Computed values

1. Rh4Ni (I4/m): PBEsol+DMFT γel 22.660 mJ/(mol K²)
2. C1 Ir1 V2 (R3m, no. 160), (11-20) slab, 4.2 Å thin film: PBEsol+DMFT γel 14.636 mJ/(mol K²)
3. Sn2 V1 (I4/mcm, no. 140): PBEsol+DMFT γel 9.267 mJ/(mol K²)
4. Co7 Ir1 Ni2 (C2/m, no. 12): PBEsol+DMFT γel 127.5 mJ/(mol K²)
5. Mo3 S7 Te1 V1 (P3m1, no. 156), cell parameters taken from TaMo3S7Te: PBEsol+DMFT γel 13.08 mJ/(mol K²)
6. Fe1 Ir1 Nb1 Ni1 (Pmmm, no. 47), (001) in-plane biaxial strain of -1.5%: PBEsol+DMFT γel 17.884 mJ/(mol K²)
7. Mo1 Nb7 (I4/mmm, no. 139): PBEsol+DMFT γel 26.232 mJ/(mol K²)
8. Ga1 Ru1 Sc1 (P-62m, no. 189): PBEsol+DMFT γel 4.527 mJ/(mol K²)
9. Hf1 Ni2 Sc3 (Fmm2, no. 42): PBEsol+DMFT γel 23.676 mJ/(mol K²)
10. TiCo2Pt (P4/mmm), -1.5% biaxial strain in the (001) plane: PBEsol+DMFT γel 16.624 mJ/(mol K²)
11. Fe1 Hf3 (Cmcm, no. 63), (001) in-plane biaxial strain of +1%: PBEsol+DMFT γel 10.412 mJ/(mol K²)
12. Mo2 Se6 V1 (Cm, no. 8): PBEsol+DMFT γel 17.685 mJ/(mol K²)
13. C3 Ti2 V2 (C2/m, no. 12): PBEsol+DMFT γel 7.532 mJ/(mol K²)
14. Co3 Ni1 (P-6m2, no. 187), (0001) in-plane biaxial strain of +1%: PBEsol+DMFT γel 57.16 mJ/(mol K²)
15. Hf1 Mo1 S2 Te2 (P-6m2, no. 187): PBEsol+DMFT γel 6.864 mJ/(mol K²)
16. Al3 Co4 Ge1 (Pmmm, no. 47), uniaxial strain ∥ [001]: -3%: PBEsol+DMFT γel 13.832 mJ/(mol K²)
17. Al1 Fe2 Mo1 (Fm-3m, no. 225), (110) slab, 6.1 Å thin film: PBEsol+DMFT (remark: not the ground state) γel 9.644 mJ/(mol K²)
18. NbMnRuGa (F-43m), -4.5% biaxial strain in the (001) plane, other dimensions held: PBEsol+DMFT γel 19.028 mJ/(mol K²)
19. Co1 Fe1 Ni4 Ta2 (Cmmm, no. 65): PBEsol+DMFT γel 54.608 mJ/(mol K²)
20. C3 Hf3 N2 V2 (I4/mmm, no. 139), cell parameters taken from Hf3Nb2C3N2: PBEsol+DMFT γel 17.26 mJ/(mol K²)
21. Mo1 S6 V2 (C2/m, no. 12), two-dimensional structure, 1L nanosheet: PBEsol+DMFT γel 14.697 mJ/(mol K²)
22. Mn2 N3 Sr1 (Cmcm, no. 63): PBEsol+DMFT γel 13.950 mJ/(mol K²)
23. Ga1 Hf1 Mg1 Rh1 (F-43m, no. 216): PBEsol+DMFT γel 5.448 mJ/(mol K²)
24. Co1 Fe1 Si1 Ti1 (P4222, no. 93): PBEsol+DMFT γel 15.356 mJ/(mol K²)